First-principles data

Formula & Method & Separation work [J/m^2] & Shortest distance across the interface [Å] & Contact potential [eV] \\
\hline
Cmcm CrB(010)/Fm3̄m YSb(100) & r2SCAN+rVV10 & 2.47 & 2.63 & 0.148 \\